DFT results

r²SCAN run on Cu4Zn3Ga2 (R-3m) finished: plasma frequency = 7.85 eV, rms Fermi velocity = 11.4 ×10⁵ m/s, resistivity times mean free path = 9.30 ×10⁻¹⁶ Ω m², lowest plasma frequency = 7.40 eV, highest plasma frequency = 8.07 eV, resistivity times mean free path along best axis = 8.98 ×10⁻¹⁶ Ω m²